Computed values

Gd₂Ti₀.₅Sn₁.₅O₇ (Fd3̄m), substitutionally disordered alloy by r2SCAN → formation energy per atom -3.0 eV atom⁻¹
amorphous Si–N (93 at.% Si and 7 at.% N, 2.336 g/cm3) by r2SCAN+rVV10 (remark: a learned potential made the glass; this method failed its lab check; its conductivities tend to be low) → κAF(600 K) 0.850 W/mK
LiCuP (P4/nmm), (001) surface by RPBE (remark: on (001), nearest to P) → dissociative adsorption barrier of gas-phase H₂ (RPBE) 0.93 eV, DFT-RPBE transition state energy for dissociative chemisorption of H₂ 0.93 eV
MgPd5Te (P4/mmm) by r2SCAN → volume-normalised absorption cross-section of a small spherical particle in water over 400–700 nm 17 μm²/μm³, volume-normalised absorption cross-section of a small spherical particle in water over 700–1350 nm 2.5 μm²/μm³
KCrF3 (P4/mmm) by r2SCAN+U → Vzz(K) 1.32 ×10²¹ V/m², K quadrupolar asymmetry parameter ηQ 0.00, absolute value of eQV_zz/h at the potassium nucleus 1.92 MHz, highest pure quadrupole resonance frequency of potassium 0.962 MHz, Vzz(Cr) -9.44 ×10²¹ V/m², Cr quadrupolar asymmetry parameter ηQ 0.00
C20H14MnS10 (P-1) by r2SCAN → highest spin magnetic moment among all atomic sites 3.641 μB
sulvanite-type Cu₃TaSe₄ by r2SCAN → first-neighbor distance r(Ta–Se) 2.44 angstrom, first-neighbor distance r(Cu–Se) 2.45 angstrom
6H-Ba₃Cr₂MoO₉ by r2SCAN+U → percentage lattice strain Δa/a at 1% volume dilatation 0.35, percentage change in lattice constant c for a volume change of 1% 0.31
tetragonal NiPd₂ (I4/mmm) by PBEsol+DMFT at 600 K with a fixed double counting, paramagnetic → paramagnetic DMFT band gap 0.0 eV, DMFT mass enhancement 1/Z 1.90, DMFT electronic specific heat coefficient per formula unit 33.9 mJ/(mol K²), largest equal-time local moment along one axis in DMFT 1.08 μB, largest long-time local moment (z component, paramagnetic DMFT) 0.60 μB
monoclinic Er₂CuB₄O₁₀ (P2₁/c) by r2SCAN → electron band mass 17.00 m0
RbK3Sb2O5 (Cm) by r2SCAN shifted to the HSE06 gap → direct optical absorption onset E_onset at 1 μm⁻¹ 4.28 eV, calculated absorption onset energy minus bandgap 0.12 eV, direct optical absorption onset E_onset at 10 μm⁻¹ 4.36 eV, optical absorption coefficient for vertical transitions at a wavelength of 589 nm 0.00 per μm, ideal solar cell efficiency for a 0.5 μm thick absorber with direct absorption only 0.0 %
monoclinic Mg₁₈Hg₁₇SnS₃₆ (C2) by r2SCANh → density ρ 4.86 g/cm3, energy relative to competing phases 49 meV per atom
Ir2Au (I4/mmm) by PET-OMAD-S (machine-learned potential) (remark: without LO-TO splitting) → top zone-centre optical mode 201 cm^-1
rhombohedral Nd₂Fe₁₅Co₂ (R3̄m) by r2SCAN → N_5d(EF) of Nd in states/(eV·Nd atom) 0.43, N_3d(EF) of Fe in states/(eV·Fe atom) 0.52, N_3d(EF) of Co in states/(eV·Co atom) 0.39
defect chalcopyrite HgGa₂S₄ by r2SCAN → frequency of the strongest Raman-active phonon 216 cm^-1, area percentage of the strongest Raman peak 49, Raman efficiency (strongest line) 1700 ×10⁻⁹ per cm per sr, differential Raman cross section per unit volume summed over all lines 3400 ×10⁻⁹ per cm per sr, orientationally averaged clamped-ion permittivity 6.06
chalcopyrite BeGeN₂, substitutional C impurity at the N site by r2SCAN with HSE06 band edges → emission FWHM at 300 K for electron capture in charge state 0 0.65 eV
orthorhombic BaCu₃O₄ (Cmmm), evaluated at temperature T = 300 K by r2SCAN → 100 × F_cubic/F_harmonic at classical thermal displacements 20, % of heat-carrying phonon scattering from 4ph processes 8, coherence contribution to lattice thermal conductivity in percent 7
orthorhombic Y₂Ni₂Au (Cmmm), (001) facet, outermost layer 2 Y, subsurface Ni₂Au and, on the other side, outermost layer Ni₂Au, subsurface 2 Y by r2SCAN → average surface formation energy 1.52 J/m², mean direction-averaged surface stress (tensile positive) 0.9 N/m
orthorhombic CuInZrSe₂S (Cmcm) by r2SCAN → r²SCAN energy gap without spin-orbit interaction 0.42 eV
cubic SrO (100) deposited on tetragonal Ba₄As₂O (001), coincidence cell 2 by r2SCAN+rVV10 → interface separation energy 0.517 J/m², shortest interatomic distance across the interface 2.64 angstrom, interface dipole -0.758 eV
orthorhombic Sc₂CoSn₆ (Cmmm) by r2SCAN (remark: metallic, and in good metals electrons carry most of the heat) → K/G 1.71, longitudinal sound velocity 4.32 km/s, speed of sound (transverse waves) 2.47 km/s, average sound speed v_avg 2.75 km/s, θD 291 K, minimum lattice contribution to the thermal conductivity 0.65 W/mK
Hf2SbAs (R3m) by r2SCAN → bulk modulus B0 120 GPa
MgNi2Si (P63/mmc) by r2SCAN → reflectance at a wavelength of 450 nm 43 %, reflectance at a wavelength of 550 nm 60 %, reflectance at a wavelength of 633 nm 61 %, reflectance at a wavelength of 650 nm 60 %
Cd4OS3 (Pmn21) by r2SCAN with HSE06 band edges → Fermi-level limit for hole doping measured upward from the top of the valence band 0.67 eV, n-type doping limit below the CBM -1.40 eV
cubic Y₄PdGa₁₂ (Im3̄m) by r2SCAN → unscreened plasma frequency 3.54 eV, RMS Fermi velocity 6.35 ×10⁵ m/s, figure of merit ρ0λ 27.0 ×10⁻¹⁶ Ω m²
tetragonal Zr₂Se (P4/nmm) by r2SCAN → elastic constant C11 160 GPa, elastic constant C12 78.1 GPa, elastic constant C13 67.6 GPa, elastic constant C33 101 GPa, elastic constant C44 44.6 GPa, elastic constant C66 93.5 GPa
amorphous Si–N–O (36.4 at.% Si, 18.2 at.% N and 45.5 at.% O), substitutional Fe impurity at the Si site by HSE06 (remark: this method failed its lab check in oxides; a learned potential made the glass; HSE06 spreads holes too much in silica; the carrier often lies away from the defect) → SD of the (+1/0) level above EV over sites 0.22 eV
CsFe2S3 (Cmcm), at 600 K by r2SCAN+rVV10 → median speed of heat-carrying phonons along the highest-κ direction 2.2 km/s, median τ of heat-carrying phonons along the κ_max direction 2.0 ps
orthorhombic Zr₂V₂C₃Si (Imm2) by BEEF-vdW → calculated energy gap 0.0 eV
tetragonal Hf₄ZrFe₅ (P4/mmm) by r2SCAN (remark: metallic, and in good metals electrons carry most of the heat) → K/G 1.89, longitudinal sound velocity 4.68 km/s, speed of sound (transverse waves) 2.61 km/s, average sound speed v_avg 2.90 km/s, θD 347 K, minimum lattice contribution to the thermal conductivity 0.89 W/mK
tetragonal Sc₅P₄S (I4/mmm) by r2SCAN+SOC → near-Fermi-level density of states (DOS, window half-width ≈ 0.2 eV) 0.189 states/eV per atom
tetragonal NaHg₆Tl (P4/mmm) by r2SCAN → interband ε2 at 3 eV 11, interband ε2 at 5 eV 2.8